Crystal; Symmetry; System; Theory; Remark; Formation energy with Fermi level in mid gap [eV]
BiInS3; P2_1/m; N_S center, 2e site, x = 0.75, y = 0.25, z = 0.48, in the growth limit that most favours the defect; r2SCAN+rVV10 with HSE06 band edges; -; 2.85
O15Pb5Ti4Zr; Cmm2; V_Zr center, in the growth regime where the defect forms most readily; r2SCAN with HSE06 band edges; further charges may be stable; 0.48
BaSe3; P-42_1m; H_i center, in the growth regime where the defect forms most readily; r2SCAN+rVV10 with HSE06 band edges; further charges may be stable; 1.56
BaMgO8Si2Sr2; P-3m1; Eu_Sr center, in the growth regime where the defect forms most readily; r2SCAN with HSE06 band edges; Its formation energy is below zero at every Fermi level, so either the crystal takes up this defect in bulk, or a competing phase that would limit it isn't listed; -0.17